Calculated properties

| Compound | Space group | System | Theory | Remark | Result |
|---|---|---|---|---|---|
| SrPdIn | #62 | - | HSE06 hybrid DFT | - | near-Fermi-level density of states (DOS, window half-width ≈ 0.4 eV) 0.441 states/eV per atom |
| MnFe5Ni6 | #65 | - | DFT (PBEsol) | - | near-Fermi-level density of states (DOS, window half-width ≈ 0.4 eV) 1.001 states/eV per atom; spin polarisation near the Fermi level -0.15 %; GH 99.42 GPa; Hill-averaged Young's modulus 254.4 GPa; max. atomic spin moment ms 2.745 μ_B; isotropic Poisson ratio (VRH) 0.280 |
| HfTiCr4 | #216 | 1 + 1 superlattice | HSE06 hybrid DFT | - | near-Fermi-level density of states (DOS, window half-width ≈ 0.4 eV) 0.425 states/eV per atom; GH 71.58 GPa; Hill-averaged Young's modulus 193.8 GPa; isotropic Poisson ratio (VRH) 0.354; longitudinal sound velocity vl (polycrystalline) 6.010 km s⁻¹; aggregate shear-wave velocity VS 2.859 km s⁻¹ |
| PuH2 | Fm-3m | Zr substituting for Pu, 1 in 8 | r2SCAN-L | not the ground state | near-Fermi-level density of states (DOS, window half-width ≈ 0.4 eV) 0.883 states/eV per atom; spin polarisation near the Fermi level 76.06 %; net μ_spin per cell 37.04 μ_B; max. atomic spin moment ms 5.275 μ_B |